{"formula": "Al1 As3 Fe2 O9", "sg": "Cmmm", "xc": "PET-OMat-S (machine-learned potential)", "remark": "doubtful: it relaxed to a cell whose proportions differ from the given one's by over 8%", "unit cell volume (Z = 2) [Å³]": 347.6}
{"formula": "GdCo3B", "sg": "Pm-3m", "xc": "r2SCAN meta-GGA", "unit cell volume (Z = 1) [Å³]": 61.70, "volume per atom [Å³]": 12.34}
{"formula": "Zr3PtGa5", "sg": "P-62m", "xc": "DFT (PBEsol)", "cell volume V (9 atoms) [Å³]": 154.2}
{"formula": "Ga1 Mo1 O2", "sg": "C2/m", "xc": "r2SCAN meta-GGA", "unit cell volume [Å³]": 1893, "number of atoms in the cell": 160, "volume per atom [Å³]": 11.83}